When trigonal Si₁₁As₆H₆F₄ (space group P3, trigonal) is calculated with r²SCAN, the energy of formation is -0.6 eV per atom.

We ran r2SCAN+rVV10 on monoclinic K₂H₂Po (space group C2/c, monoclinic) and found that its electron mass (along c) is 0.67 m_e, its electron mass (along b) is 0.83 m_e and its electron mass (normal to the bc plane) is 2.3 m_e.